DFT results

Calculations on LaCoBeP2 (space group I-4m2, No. 119) with phonons alone in r2SCAN, at 300 K yield a mean free path of electrons at 300 K in r2SCAN of 3.5 nm.
With r²SCAN, we obtain for TlZrS2 (space group P63/mmc, No. 194) a volume of 24 Å³ per atom.
With r²SCAN, we obtain for MoMnP (space group P-62m, No. 189) a density of 7.88 g/cm³, a cohesive energy of 4.57 eV/atom and a states at Fermi level of 0.447 per eV per atom.
Measurements on LaAs2 (high-temperature LaAs2 type (above 750 C), C2/c) find a density of 6.389 g/cm³ (B2/b setting, gamma = 135.16 deg, X-ray diffraction). Calculations on lanthanum diarsenide (LaAs2) (space group C2/m, No. 12) with r²SCAN yield a density of 6.35 g/cm³, an energy above competing phases of 39 meV/atom, a cohesive energy of 4.42 eV/atom and a states at Fermi level of 0.22 per eV per atom.